DFT results

## Cr$_3$Cu$_3$Nb$_4$ [#164]
r2SCAN meta-GGA results
cell volume V (80 atoms): 1182 Å³

## Ba$_3$O$_6$W [#225]
GGA-PBE results
cell volume V (Z = 4): 714.6 Å³

## Pb15TaTe24 [P1]
r2SCANh results
unit-cell volume: 1450 Å³
number of atoms in the cell: 40

## Al3GaAs4 [P3m1]
MACE-MPA-0 (machine-learned potential) results
unit cell volume: 188.6 Å³
number of atoms in the cell: 8
volume per atom: 23.57 Å³

## La2YPt9 [R-3m]
r2SCAN meta-GGA results
conventional cell volume (hexagonal axes, Z = 3): 685.4 Å³
volume per atom: 19.04 Å³

## Ni$_3$P$_4$ [#14]
GGA-PBE results
volume of the unit cell (Z = 2): 193.2 Å³

## AlNi$_4$Y [#65]
GGA-PBEsol results
unit-cell volume: 163.6 Å³
number of atoms in the cell: 12

## BP [#225]
GGA-PBE results
volume of the conventional unit cell (Z = 4): 81.02 Å³

## IrO$_6$Rb$_4$ [#167]
r2SCAN meta-GGA results
conventional cell volume (hexagonal axes): 1274 Å³
number of atoms in the cell: 66

## ordered Ge$_{0.4375}$Si$_{0.5625}$ [#156]
GGA-PBE results
cell volume V (16 atoms): 348.1 Å³

## sphalerite TeZn
MS2 results
unit cell volume: 222.9 Å³
number of atoms in the cell: 8

## BaLaNaO$_6$W [#48]
HSE06 hybrid DFT results
volume of the unit cell (Z = 4): 600.8 Å³
volume per atom: 15.02 Å³

## FeO$_2$Rb [#33]
r2SCAN+U results
unit cell volume (Z = 4): 276.0 Å³
volume per atom: 17.25 Å³

## HfPtPd2 [P4/mmm]
r2SCAN+rVV10 results
cell volume (Z = 1): 62.86 Å³
volume per atom: 15.71 Å³

## willemite-II Si3N4 [I-43d]
PW91 results
unit cell volume: 276.4 Å³
number of formula units Z: 4

## Hf$_2$Se$_6$Ti [#164]
r2SCAN+D3(BJ) results
volume of the unit cell: 216.4 Å³
number of atoms in the cell: 9